| Compound | Symmetry | Theory | Result |
|---|---|---|---|
| P4/nmm LaOF (001) deposited on Fd$\bar{3}$m Ge (100), coincidence cell 2 | - | r2SCAN+rVV10 with HSE06 band edges | VBO (film − the substrate) -3.63 eV; CBO (film − the substrate) 2.09 eV |
| orthorhombic ScPdAg | Cmcm | r2SCAN | optical reflectivity R at 450 nm 45 %; optical reflectivity R at 550 nm 46 %; optical reflectivity R at 633 nm 44 %; optical reflectivity R at 650 nm 43 % |